| crystal | symmetry | method | static dielectric constant |
|---|---|---|---|
| SrZnOSe | P63mc | r²SCAN | 10.4 |